Computed values

compound & space group & case & theory & remark & result \\
\hline
MnNi2Al3 & P4/mmm, tetragonal & - & r²SCAN & - & bulk modulus 131 GPa \\
Hf3TiN4Br4 & Pm, monoclinic & - & r2SCAN+D3(BJ) & - & hole mass (harmonic mean over directions) 1.114 m_e; highest zone-centre vibration of the computed cell 723.3 cm⁻¹; energy of mixing from TiNBr and HfNBr in the R-3m structure 13.37 meV/atom \\
CaYNi4Sn2 & P-6m2, hexagonal & - & r²SCAN & metallic, and in good metals electrons carry most of the heat & bulk over shear modulus 1.69; longitudinal sound speed 4.19 km/s; transverse sound speed 2.41 km/s; mean sound speed 2.68 km/s; Debye temperature 301 K; minimum lattice thermal conductivity 0.72 W/(m K) \\
ScBiO4 & Cmmm & at 4 GPa & LMBJ & - & hole mass (harmonic mean over directions) 2.043 m_e \\